First-principles data

formula; symmetry; functional; remark; result
PtMn₃; Pm-3m; rMS-RPBEl; not the ground state; magnetic moment 3.28 μB per formula unit
NiMnP₂S₆; C2; rSCAN; another spin order may be lower; total spin moment 3.0 μB per formula unit
stannite GaZn₂CuSe₄; I-42m; r²SCAN; -; net magnetic moment 0.00 μB/formula unit
Fr₂Se₂; P-62m; r2SCAN+rVV10; -; magnetic moment 0.00 μB per formula unit
monoclinic arsenic triselenide; -; r2SCAN+D4; -; net moment 0.00 μB/formula unit
Sc2CuS3Se; P-6m2; DFT-LDA; -; net magnetic moment 0.00 μB per formula unit
Mn₃TeO₆ (manganese orthotellurate); R-3; LAK; not the ground state; net magnetic moment 15.0 μB per formula unit
alpha-niobium dioxide; -; r²SCAN; -; magnetic moment 0.00 μB per formula unit
AgNdAs₂; Pnma; r²SCAN; 4f moments left out; total magnetic moment per formula unit 0.00 μ_B
TiHfScMgO₆; R3; r²SCAN; -; net moment 0.00 μB/formula unit
AlLaN₂; C2/c; HSE; -; magnetic moment per formula unit 0.00 μB
Hf3Pt2FeAl3; P-62m; GGA-PBEsol; another spin order may be lower; magnetic moment per formula unit 0.94 μB
TiRu2; P63/mmc; r²SCAN; -; total spin moment 0.00 μB per formula unit
Zr₆ScN₈; Fm-3m; r²SCAN; -; total magnetic moment per formula unit 0.00 μ_B
Ga3Al5O12; P-1; r2SCANh; -; magnetic moment 0.00 μB/formula unit
Ag5MgBeAl5Te12; C2; HSEsol; -; total magnetic moment per formula unit 0.00 μB
ScTiO3; R-3; r2SCAN+U; -; magnetic moment 0.00 μB/formula unit
RhNaGeO₄; Pnma; r²SCAN; -; net magnetic moment 0.00 μB per formula unit
La7Ni3; P63mc; r²SCAN; -; net moment 0.00 μB/formula unit
Ca3AsN; P63/mmc; r2SCAN+rVV10; -; magnetic moment per formula unit 0.00 μB
Mg₃Li₂GeSi; R3m; HSE; -; magnetic moment 0.00 μB/formula unit
DyFeO3; Pnma; r2SCAN+U; 4f moments left out; magnetic moment per formula unit 0.00 μB
Sn₃Eu; P4/mmm; r²SCAN; -; net moment per formula unit 0.00 μB
Ti₅Sc₂O₁₃; P-1; r²SCAN; -; magnetic moment per formula unit 0.00 μB